Computed values

| formula | symmetry | functional | result |
|---|---|---|---|
| CaCu2In | Fm-3m | r²SCAN | volume of the conventional unit cell 293.8 Å³; number of atoms in the cell 16 |
| CsGeBi | P6_3mc | GGA-PBEsol | volume of the conventional unit cell 224.2 Å³; number of formula units Z 2 |
| Zn4ZrSnSiGeN8 | P1 | PET-MAD-S 1.6+D3(BJ) (machine-learned potential) | volume of the conventional unit cell (16 atoms) 191.7 Å³ |
| InAl2NAs2 | P3m1 | revTPSS | volume of the conventional unit cell 121.6 Å³; number of atoms in the cell 6 |
| Co3Ga2Ge2 | R-3m | r²SCAN | volume of the conventional unit cell (hexagonal axes, 21 atoms) 267.3 Å³ |
| Ba2Cu4O5Br2 | I4/m | r2SCAN+rVV10 | volume of the conventional unit cell 500.0 Å³; number of atoms in the cell 26; volume per atom 19.23 Å³ |
| AgP3S6 | P2/c | r2SCAN+rVV10 | volume of the conventional unit cell 432.4 Å³; number of formula units Z 2 |
| InGa4P3As2 | R3m | GGA-PBEsol | volume of the conventional unit cell (hexagonal axes) 664.2 Å³; number of formula units Z 3; volume per atom 22.14 Å³ |
| AsSbSTe2 | Imm2 | GGA-PBEsol | volume of the conventional unit cell 520.2 Å³; number of formula units Z 4 |
| AgZn3Al2 | Pmc2_1 | r²SCAN | volume of the conventional unit cell (12 atoms) 185.4 Å³ |
| La5V14Al12 | P-4m2 | r²SCAN | volume of the conventional unit cell (31 atoms) 581.6 Å³; volume per atom 18.76 Å³ |
| olivine-type Tm2ZnS4 | - | r²SCAN | volume of the conventional unit cell 644.8 Å³; number of atoms in the cell 28; volume per atom 23.03 Å³ |
| Re2S2TeSe | Imm2 | GGA-PBEsol | volume of the conventional unit cell 474.3 Å³; number of formula units Z 4 |
| ZrSnSSe3 | P3m1 | SevenNet-l3i5+D3(BJ) (machine-learned potential) | volume of the conventional unit cell (Z = 1) 148.1 Å³ |
| Tc3Se4Cl | P-1 | r2SCAN+rVV10 | volume of the conventional unit cell 350.1 Å³; number of formula units Z 2 |
| FeAlN2 | I-42d | r²SCAN | volume of the conventional unit cell 172.6 Å³; number of atoms in the cell 16; volume per atom 10.79 Å³ |